compound	symmetry	method	result
C2Co3Mg2Ni3	No. 115	RPBE	volume of the unit cell 111.7 Å³; number of atoms in the cell 10
chalcopyrite cadmium tin phosphide	No. 122	DFT-HSE06	volume of the conventional unit cell (Z = 4) 407.9 Å³; volume per atom 25.49 Å³
Sc4Co3Al16	P4/mmm	DFT-r2SCAN	volume of the conventional unit cell 371.7 Å³; number of atoms in the cell 23
RbHg2ScTe4	I222	DFT-r2SCAN	conventional cell volume (16 atoms) 639.9 Å³
BrCaO	No. 12	r2SCAN+D3(BJ)	cell volume 257.1 Å³; number of formula units Z 4
Al2CoV	No. 123	DFT-r2SCAN	unit-cell volume (4 atoms) 50.88 Å³
CsNaSe	No. 129	r2SCAN+rVV10	cell volume V (Z = 2) 196.9 Å³
Cs2CrS4	Pnma	r2SCAN+rVV10	cell volume V 861.0 Å³; number of atoms in the cell 28
NaMg2AlSeS3	Cm	optB88-vdW	unit-cell volume 385.0 Å³; number of formula units Z 2
Al2SSe2	No. 109	DFT-PBEsol	conventional cell volume 537.0 Å³; number of atoms in the cell 20
CaLa2O4	R-3m	DFT-PBE	cell volume V (hexagonal axes, Z = 3) 341.9 Å³
wurtzite ZnO	P63mc	rigid-ion Morse (force field)	conventional cell volume (Z = 2) 46.52 Å³; volume per atom 11.63 Å³
Sr2SnPbBr8	C2/m	rVV10	unit cell volume 854.8 Å³; number of atoms in the cell 24
NaAg2TlCl6	R3	r2SCAN+SOC	cell volume (hexagonal axes, Z = 3) 747.5 Å³; volume per atom 24.92 Å³
MoSi4Ta2Ti	No. 25	DFT-r2SCAN	volume of the conventional unit cell 122.2 Å³; number of atoms in the cell 8
sodium rhodanide	No. 62	DFT-r2SCAN	unit cell volume (16 atoms) 301.1 Å³